crystal  symmetry  functional  result
ZrHf3O8  Cm  PBE  unit cell volume 354.3 Å³; number of formula units Z 2; volume per atom 14.76 Å³
double perovskite NaLa2RuO6  -  r2SCAN  unit cell volume 266.4 Å³; number of formula units Z 2; volume per atom 13.32 Å³
Pt5Au  P4/mmm  PBEsol  unit cell volume 92.08 Å³; number of formula units Z 1
Zr7N4O8  No. 2  r2SCAN  unit cell volume 234.3 Å³; number of atoms in the cell 19; volume per atom 12.33 Å³
ordered W0.5Mo0.5Te2  No. 164  rev-vdW-DF2  unit cell volume (12 atoms) 304.9 Å³
Y3RhGa3Si2  No. 189  PET-OMat-S (machine-learned potential)  unit cell volume 174.6 Å³; number of formula units Z 1
Ag3Au5  Pmm2  r2SCAN  unit cell volume 139.3 Å³; number of formula units Z 1
Ba2FeO4  I4/mmm  r2SCAN+U  unit cell volume (14 atoms) 210.7 Å³
Au8Zn2Cd  No. 12  r2SCAN  unit cell volume (22 atoms) 377.0 Å³
MgHg3Te4  No. 215  r2SCAN+rVV10  unit cell volume 275.1 Å³; number of formula units Z 1; volume per atom 34.39 Å³
CoNi4Si10  No. 12  MACE-MPA-0 (machine-learned potential)  unit cell volume (30 atoms) 399.5 Å³
KAs2  No. 12  HSE06  unit cell volume 354.6 Å³; number of formula units Z 4; volume per atom 29.55 Å³
SrCuO2  No. 65  SevenNet-0 (machine-learned potential)  unit cell volume 108.7 Å³; number of formula units Z 2
cubic hafnium(IV) oxide  No. 225  LDA  unit cell volume 124.2 Å³; number of atoms in the cell 12
Y2TaS5  Pnma  r2SCAN+rVV10  unit cell volume (32 atoms) 624.3 Å³
Co4Pt2Ni2AlSi3  No. 42  PET-OMat-S (machine-learned potential)  unit cell volume (48 atoms) 644.9 Å³
antifluorite dimagnesium germanide  -  r2SCAN  unit cell volume (Z = 4) 258.1 Å³; volume per atom 21.51 Å³
CoCuGa3  No. 156  PBE  unit cell volume (Z = 1) 72.80 Å³; volume per atom 14.56 Å³
silver gallium disulfide  No. 156  HSE06  unit cell volume (4 atoms) 75.76 Å³
HfMoS4  No. 6  PBE+D3(BJ)  unit cell volume 112.7 Å³; number of atoms in the cell 6
BaCaZr2O6  No. 146  r2SCAN  unit cell volume (hexagonal axes) 423.6 Å³; number of formula units Z 3
RaCu2O2  No. 141  r2SCAN  unit cell volume 349.4 Å³; number of formula units Z 4
Ag2PdAuI6  P-1  r2SCAN+rVV10  unit cell volume 322.9 Å³; number of formula units Z 1
Rb3MoO3F3  No. 146  LDA  unit cell volume (hexagonal axes, Z = 3) 518.7 Å³